According to PET-OMAD-S (machine-learned potential), AlGa2Sb3 in P63mc, No. 186 has a volume of the conventional unit cell of 344.5 Å³ and a number of atoms in the cell of 12.